DFT results

r²SCAN predicts that CoMnN2 [R3m, No. 160] has a spin polarisation at Fermi level of -65 %.